monoclinic YP5 (yttrium pentaphosphide) [P2_1/m, monoclinic], S_P, site 4f at 0.29 0.53 0.4, in the growth that favours it most by r2SCAN with HSE06 band edges (remark: further charges may be stable) -> E_form (EF at midgap) 1.13 eV
C15 LaNi2 [Fd-3m] by r2SCAN meta-GGA -> magnetic moment per atom 0.0 μB per atom
La6SnBi [P4/mmm] by r2SCAN meta-GGA -> DOS at the Fermi level 1.31 per eV per atom
orthorhombic In3GaSbAs3 [Amm2, orthorhombic], +3.6% biaxial strain in the (100) plane, other dimensions held by SevenNet-0 (machine-learned potential) (remark: without LO-TO splitting) -> highest Γ-point phonon frequency 176 1/cm
filled skutterudite LaPt4Ge12 by r2SCAN meta-GGA -> mean Bader charge on lanthanum atoms 1.64 e, mean Bader charge on platinum atoms -1.00 e, mean Bader charge on germanium atoms 0.20 e
tetragonal Li2SiF6 (lithium hexafluorosilicate) [P4_2/mnm, tetragonal] by r2SCAN meta-GGA -> electron effective mass m* 0.68 m_0
GdNiSn [Pnma] by r2SCAN meta-GGA -> largest local spin moment inside an integration sphere 7.12 Bohr magnetons, relative energy of the lowest-lying non-altermagnetic spin structure (lowest altermagnet taken as zero) -6.5 meV per magnetic atom
orthorhombic YGa3N4 [Pmn2_1, orthorhombic] by r2SCAN meta-GGA -> crystal density 6.14 g/cm3, ΔE vs. competing phases 188 meV per atom, cohesive energy Ec 4.77 eV/atom
Zr5NiSn3 [P63/mcm] by r2SCAN meta-GGA -> calculated band gap 0.0 eV
orthorhombic NaPtUS3 [Cmcm, orthorhombic] by r2SCAN meta-GGA -> hole effective mass along the c axis 1.7 m_0, effective mass of holes in the a direction 3.8 m_0, hole effective mass along b 28 m_0
cubic Ba2CaSeO6 [Fm-3m, cubic], at 300 K by r2SCAN meta-GGA -> median mean free path (MFP) of heat-conducting phonons 44 nm, median group speed of heat-conducting phonon modes 2.9 km/s, median τ of heat-carrying phonons 12 ps
MgPtGa3 [I4mm] by GGA-PBEsol -> c-axis resistivity–mean free path product 19.49 10⁻¹⁶ Ω m²